FeB-type TiSi by DFT-r2SCAN → highest zone-centre line's slope with pressure 4.92 cm⁻¹ per GPa, highest zone-centre line's Grüneisen parameter 1.63, highest Raman-active line's slope with pressure 4.92 cm⁻¹ per GPa, least Grüneisen parameter of a zone-centre line above 50 cm⁻¹ 1.04, bulk modulus under hydrostatic pressure 154 GPa, highest vibration at Γ, without the longitudinal shift 465 cm⁻¹